Compound, Space group, System, Theory, Remark, Result
Sr2NiH4, "Pmmn, No. 59", -, r2SCAN shifted to the HSE06 gap, -, refractive index for 589 nm light polarised parallel to the a-axis 2.58; refractive index at 589 nm for light polarized along b 2.59; index of refraction for c-polarized light (589 nm) 2.60
InSe2, "C2/m, No. 12", "atomically thin sheet, 1-layer slab", PET-OMat-S+D3(BJ) (machine-learned potential), -, cleaving energy 0.4 J/m2
V3WCr4, P4/mmm, -, r²SCAN, -, intraband plasma frequency 5.06 eV; Fermi-surface rms average of v_F 4.07 ×10⁵ m/s; ρλ 8.89 ×10⁻¹⁶ Ω m²; minimum unscreened plasma frequency 3.85 eV; highest plasma frequency ω_p in any direction 5.57 eV; electrical resistivity times electron mean free path (ρ·λ) for transport along the best axis 7.10 ×10⁻¹⁶ Ω m²
antiperovskite Li3SeH, -, -, DD-RSH-CAM, -, calculated minimum vertical band gap 5.597 eV
wurtzite gallium nitride, "P63mc, No. 186", Be-B pair (Be(Ga)–B(Ga)), r²SCAN, -, "E_bind (B(Ga) (q = 0) + Be(Ga) (q = 0) -> (B(Ga)–Be(Ga)) (q = 0), isolated defects minus complex) 0.43 eV; E_bind (B(Ga) (q = 0) + Be(Ga) (q = -1) -> (B(Ga)–Be(Ga)) (q = -1), isolated defects minus complex) -0.07 eV"
CoNiTe2O2, "P4mm, No. 99", +2.4% isotropic strain within the (001) plane, PBEsol, doubtful, strain energy E_s 11.33 meV per atom
NaSr3RuO6, "R-3c, No. 167", T = 300 K, r²SCAN, -, lattice thermal conductivity along the a axis within a single 100 nm grain 3.5 W m-1 K-1; lattice thermal conductivity along the b axis within a single 100 nm grain 3.5 W m-1 K-1; lattice thermal conductivity κ_L of an individual 100 nm crystallite along the c axis 3.6 W m-1 K-1
Sc3Zn2Ga, P4/mmm, -, PBEsol, without LO-TO splitting, highest phonon wavenumber at q = 0 (without LO–TO splitting) 224 cm^-1
ScRhPdSn, F-43m, -, r²SCAN, -, bare intraband plasma frequency ħω_p 5.16 eV; lowest plasmon energy 13.45 eV; solar energy absorption of an opaque layer 48 %; daylight transmission at 10 nm thickness 38 %; ⟨ε_2^inter⟩ (800–2500 nm) 15
CsFe(SeO4)2, "P-3m1, No. 164", -, r2SCAN+U, -, net magnetization 0.0 Bohr magnetons per atom
Th3Au2Si4, "C2/m, No. 12", -, r²SCAN, -, Re(ε) at 633 nm 0.14; imaginary part of the dielectric function at 633 nm 19
La3InSe6, "Cmc21, No. 36", -, r2SCAN+rVV10, -, hole effective mass along a 0.39 m_0; c-axis hole effective mass 2.0 m_0; effective mass of holes in the b direction 34 m_0
YB4 (yttrium tetraboride), "P4/mbm, No. 127", -, TM, -, mean density of states in a window of roughly ±0.4 eV centred on E_F 0.112 states/eV per atom
TlMgRu2O8, "C2/m, No. 12", -, r²SCAN, -, intraband plasma frequency 0.84 eV; Fermi-surface rms average of v_F 1.35 ×10⁵ m/s; ρλ 102 ×10⁻¹⁶ Ω m²; minimum unscreened plasma frequency 0.61 eV; highest plasma frequency ω_p in any direction 1.00 eV; electrical resistivity times electron mean free path (ρ·λ) for transport along the best axis 76.4 ×10⁻¹⁶ Ω m²
CaRhFeP2, F222, -, r²SCAN, -, mean density of states in a window of roughly ±0.4 eV centred on E_F 0.442 states/eV per atom
CaIrCoSi2, "F222, No. 22", F222 site ordering, r²SCAN, -, mean density of states in a window of roughly ±0.4 eV centred on E_F 0.366 states/eV per atom; E − E(I-4m2 ordering) 0.653 meV per atom
Sr2CuP2O8, "C2/m, No. 12", -, Hartree-Fock, not the ground state, max. atomic spin moment m_s 0.942 Bohr magnetons
CuFe2InSe4, "I-42m, No. 121", T = 300 K, r²SCAN, -, lattice thermal conductivity along the a axis within a single 100 nm grain 3.8 W m-1 K-1; lattice thermal conductivity along the b axis within a single 100 nm grain 3.8 W m-1 K-1; lattice thermal conductivity κ_L of an individual 100 nm crystallite along the c axis 3.5 W m-1 K-1
ordered Cd0.5Zn0.5Te, "I-42d, No. 122", "Al replacing Zn (Al(Zn)), at the allowed chemical potentials that minimize its formation energy", r2SCAN+rVV10 with HSE06 band edges, -, formation energy (E_F = E_g/2) 0.00 eV
Pt2Ni12Si7, "P-6, No. 174", "neutral Pt vacancy (V(Pt)) (site 1 of 2), 42-atom simulation cell", r2SCAN+rVV10+SOC, -, mean density of states in a window of roughly ±0.4 eV centred on E_F 0.428 states/eV per atom
LuGa(BO3)2, "R-3, No. 148", -, r2SCAN shifted to the HSE06 gap, -, ordinary index n_o at 589 nm (E ⊥ c) 1.83; index of refraction for c-polarized light (589 nm) 1.77
YCuSnS3, "Ama2, No. 40", -, PBEsol, -, static dielectric constant 31
NaTm(CO3)2, "C2/c, No. 15", -, HSE06, 4f levels left out, calculated E_g 6.2 eV
(0001) SnTaS2 surface, "P63/mmc, No. 194", -, r²SCAN, -, γ_surf 0.4 J/m2
Ag5SbS4, Immm, -, r²SCAN, -, energy separation ΔE to the next valence band 0.81 eV
Ho5NiSb2, Pnma, -, r2SCAN+rVV10, -, average net Bader charge per Ho atom 1.24 e; average net Bader charge per Ni atom -2.34 e; average net Bader charge per Sb atom -1.94 e
InGaAlTe3, Cm, +0.8% biaxial strain in the (001) plane, HSE06+D3, -, calculated minimum vertical band gap 1.886 eV; strain energy E_s 0.531 meV per atom; avg. in-plane stress (+ = tension) 0.447 GPa
La4RuAu, "C2/c, No. 15", -, r²SCAN, -, N(E_F) with SOC 0.96 per eV per atom
Nb5GaSi2, "I4/mcm, No. 140", -, r²SCAN, -, "bare intraband plasma frequency ħω_p 2.69 eV; minimum principal-axis bare plasma energy ħω_p,min 2.55 eV; lowest plasmon energy 20.08 eV; solar energy absorption of an opaque layer 42 %; daylight transmission at 10 nm thickness 19 %; spectral width of the indefinite-permittivity range 0.00 eV"
CaNi6Ge4, "P-6m2, No. 187", -, r²SCAN, -, "bare intraband plasma frequency ħω_p 3.18 eV; minimum principal-axis bare plasma energy ħω_p,min 2.86 eV; lowest plasmon energy 17.76 eV; Q_LSP (−ε′/ε″) at 633 nm 0.10; solar energy absorption of an opaque layer 43 %; daylight transmission at 10 nm thickness 27 %"
SrAl4O7 (strontium dialuminate), "C2/c, No. 15", "Cl replacing O (Cl(O)), Wyckoff position 4e at (0, 0.47, 0.25)", HSE06, further charges may be stable, E(+1/−1) - E_VBM 5.42 eV; E_CBM - E(+1/−1) 0.12 eV
ZrTaNi6, "P-6m2, No. 187", -, r²SCAN, -, average net Bader charge per Zr atom 1.62 e; average net Bader charge per Ta atom 1.35 e; average net Bader charge per Ni atom -0.49 e